PtO in F-43m by r2SCAN meta-GGA => cell volume V (8 atoms) 116.9 Å³, volume per atom 14.61 Å³
Pb3SiO8 in Cmmm by DFT-LDA => cell volume V 287.6 Å³, number of formula units Z 2, volume per atom 11.98 Å³
AlGaIrCa in R3m by DFT (PBEsol) => cell volume V (hexagonal axes) 245.6 Å³, number of atoms in the cell 12
Nb₃TaAs₂P₂ in Cm by PET-OMat-S (machine-learned potential) => cell volume V 271.4 Å³, number of formula units Z 2, volume per atom 16.96 Å³
CdHgTe2 in P3m1 by PET-OMat-S (machine-learned potential) => cell volume V 146.8 Å³, number of formula units Z 1
C15 Pt₂Ca by r2SCAN meta-GGA => cell volume V 447.4 Å³, number of formula units Z 8
Sc₂Te₂S in R-3m by r2SCAN meta-GGA => cell volume V (hexagonal axes, Z = 3) 405.3 Å³, volume per atom 27.02 Å³
rock-salt CdS by BLYP => cell volume V (Z = 4) 175.5 Å³, volume per atom 21.94 Å³
xenotime-type NdPO₄ by r2SCAN+rVV10 => cell volume V 311.8 Å³, number of atoms in the cell 24
TaTi₂Ge₃ in Pmmm by HSE06 hybrid DFT => cell volume V (Z = 1) 95.26 Å³
Co₂RbF₆ in Imma by PBE+U => cell volume V (Z = 4) 559.8 Å³, volume per atom 15.55 Å³
Zn₆AgBa in P4/mmm by PET-MAD-S 1.6 (machine-learned potential) => cell volume V 162.8 Å³, number of atoms in the cell 8